Simulation summary

monoclinic LiZnPO4 (#9); BLYP; cell volume V: 2869 Å³; number of formula units Z: 32; volume per atom: 12.81 Å³
rhombohedral Ca3Sc(BO3)3 (#148); DFT-r2SCAN; volume of the conventional unit cell (hexagonal axes, Z = 6): 1113 Å³
monoclinic Sn5S2SeTe2 (#12); PET-OMat-S (machine-learned potential); unit-cell volume: 570.0 Å³; number of formula units Z: 2
rock-salt VO (#225); PBE0; unit cell volume (8 atoms): 78.96 Å³; volume per atom: 9.870 Å³
Y3Se2SF3 (R32); DFT-r2SCAN; unit cell volume (hexagonal axes): 480.8 Å³; number of formula units Z: 3
monoclinic La10PN (#10); DFT-HSE06; cell volume (Z = 1): 421.8 Å³; volume per atom: 35.15 Å³
orthorhombic CsMg2Hg2As3 (#47); SevenNet-l3i5 (machine-learned potential); volume of the unit cell (Z = 1): 225.7 Å³; volume per atom: 28.21 Å³
orthorhombic Na2AgBr3 (#71); r²SCAN+rVV10; cell volume V (Z = 2): 298.3 Å³